Simulation summary

Cs3LiAuI5 [P1, no. 1] by r²SCAN+rVV10 -> unit cell volume (Z = 2) 827.8 Å³
MnSi2 [P4/mmm, no. 123] by DFT (LDA) -> unit cell volume 37.51 Å³, number of atoms in the cell 3, volume per atom 12.50 Å³